{"formula": "substitutional Sb impurity (Ge or Si site) at the SiO₂/Si₀.₇₅Ge₀.₂₅(001) interface", "case": "impurity sheet density 1.66×10¹⁴ cm⁻²", "xc": "r²SCAN", "remark": "includes band bending; an idealized interface; this method failed its lab check", "dopant-induced potential step at the SiO₂/Si₀.₇₅Ge₀.₂₅ interface (positive when SiO₂ bands rise relative to Si₀.₇₅Ge₀.₂₅) [eV]": -0.65}